Al₃Zn₅Dy (I4/mmm) by r2SCAN meta-GGA => colour CIELAB (L*) 86, colour CIELAB (a*) 1, colour CIELAB (b*) -1, colour CIELAB (C*) 2
NiZnGeO₄ (P4₁22), at T = 300 K by r2SCAN+U => lattice thermal conductivity within one 100 nm grain (a) 8.4 W/(m K), lattice thermal conductivity within one 100 nm grain (b) 8.4 W/(m K), lattice thermal conductivity within one 100 nm grain (c) 8.9 W/(m K)
SnAgSrTe₃ (P2₁/m) by r2SCAN+rVV10 => resistivity times mean free path along worst axis 113 ×10⁻¹⁶ Ω m²
VCu4Zn5 (P4/mmm) by r2SCAN meta-GGA => mean Bader charge (V) 0.63 e, mean Bader charge (Cu) -0.16 e, mean Bader charge (Zn) 0.00 e
ordered Ba₀.₅Sr₀.₅ (P3̄m1) by HSE06 hybrid DFT => calculated band gap 0.00 eV
SrMg2CoGa (P4/mmm) by r2SCAN meta-GGA => wavelength (dip in reflectance) 540 nm, reflectance (dip in reflectance) 44 %
Nb₄SnBa₆O₁₈ (R3̄m) by r2SCAN meta-GGA => volume 14.3 Å³ per atom
Nb6MnAl2 (P-62m) by r2SCAN meta-GGA => mean Bader basin volume (Nb) 17.5 Å³, mean Bader basin volume (Mn) 15.8 Å³, mean Bader basin volume (Al) 16.1 Å³
GdNi12B6 (R-3m) by r2SCAN meta-GGA => electrons per atom (filled shells, B 2p) 2.7, band centre from the Fermi level (filled shells, B 2p) -4.69 eV
Bi2AsP (R3m) by r2SCAN+rVV10 => interband ε2 (3 eV) 35, interband ε2 (5 eV) 7.2
InBaP (P3m1) by HLE17 => electron effective mass 0.26 electron masses
(010)-oriented Zn₅Rh₂La surface (Immm), t_film = 3.7 Å by PBEsol+DMFT => largest lasting moment of a d shell in the paramagnet 0.021 μB, largest instantaneous moment of a d shell 1.003 μB, mass enhancement of the quasiparticles 1.024
Fe₄Mo (I4/m), neutral antisite Fe on the Mo sublattice, supercell size: 25 atoms by r2SCAN meta-GGA (remark: doubtful) => density of states within about 0.4 eV of the Fermi level 0.583 states/eV per atom, spin polarisation near the Fermi level -6.69 %, net spin moment of the cell 47.01 μB, largest spin moment on one atom 2.559 μB
Cu₃P₄S₃Br₃ (Pnma), Cl substituting for Br, defect on 8d at 0.2, 0.05, 0.84, atomic chemical potentials from the phases the material would decompose to by r2SCAN with HSE06 band edges => formation energy with Fermi level in mid gap 0.26 eV
HgAg₂O₂ (P4₃2₁2) by HSEsol => magnetic moment 0.00 μB per atom
Mo₃WTe₂S₆ (P6̄m2), hole transport by r2SCAN+SOC (remark: The undoped crystal's own electrons and holes change the coefficient by 10 μV/K or more up to 10²⁰ per cm³ at 300 K, up to 10²⁰ at 600 K and up to 10²¹ at 900 K, and the second set's often at heavier doping and lower temperature too. Those values, of which some even have their sign reversed, hang on the overlap, and on giving electrons and holes the same relaxation time. r2SCAN can close a real gap) => Seebeck coefficient at 600 K (doping 1e+18 per cm³) 10 μV/K, Seebeck coefficient at 600 K (doping 1e+19 per cm³) 11 μV/K, Seebeck coefficient at 600 K (doping 1e+20 per cm³) 25 μV/K, Seebeck coefficient at 600 K (doping 1e+21 per cm³) 31 μV/K
Ba3MgSb2O9 (P63/mmc), Ni on Mg's site by r2SCAN with HSE06 band edges => zero phonon line (electron capture at charge +1) 3.97 eV, relaxation energy (electron capture at charge +1) 0.60 eV, mean phonon energy (electron capture at charge +1) 77 meV, lower bound on the Huang Rhys factor (electron capture at charge +1) 7.8, classical barrier to nonradiative capture (electron capture at charge +1) 4.69 eV, emission peak if radiative (electron capture at charge +1) 3.37 eV
PuCoTlS₃ (P2₁/m) by r2SCAN meta-GGA => electrons per atom (filled shells, Pu 5f) 5.2, band centre from the valence band top (filled shells, Pu 5f) -1.31 eV, electrons per atom (filled shells, S 3p) 4.6, band centre from the valence band top (filled shells, S 3p) -3.35 eV
Ir₂Co (P3̄m1) by r2SCAN meta-GGA => elastic constant (C11) 622 GPa, elastic constant (C12) 195 GPa, elastic constant (C13) 151 GPa, elastic constant (C33) 580 GPa, elastic constant (C44) 140 GPa, elastic constant (C14) -45.3 GPa
Al₂Cu₂PtPdTi₂ (P4̄m2) by r2SCAN meta-GGA => colour CIELAB (L*) 73, colour CIELAB (a*) 4, colour CIELAB (b*) 6, colour CIELAB (C*) 7
ordered Mg₀.₂Cd₀.₈S (I4̄) by r2SCAN+rVV10 and r2SCAN => electron Frohlich coupling 0.643, electron polaron binding 25 meV, electron polaron mass 0.21 m_e, hole Frohlich coupling 1.45, hole polaron binding 56 meV, hole polaron mass 1.3 m_e
SrY3Te4 (R3m) by r2SCAN meta-GGA => width of the hyperbolic range of photon energy 0.00 eV, chroma C* 28, lightness L* 47, redness a* 28, yellowness b* 1, least plasma energy over polarisations 2.27 eV
ZnNi4O8 (R-3m) by r2SCAN+U => electron density of states mass 2.1 m_e, effective density of conduction states at 300 K 7.8e+19 per cm³, distance to the next conduction band of its spin 0.00 eV, hole mass 1.1 m_e, hole density of states mass 2.3 m_e, effective density of valence states at 300 K 8.9e+19 per cm³
Ag₂Sr₅ (C2/c) by r2SCAN meta-GGA => field gradient Vzz (Ag) 3.20 ×10²¹ V/m², field gradient's asymmetry (Ag) 0.92